First-principles data

Compound  Symmetry  Method  Unit cell volume [Å³]  Number of formula units Z
B1 Pt2 Zn1  #74  GGA-PBEsol  219.2  4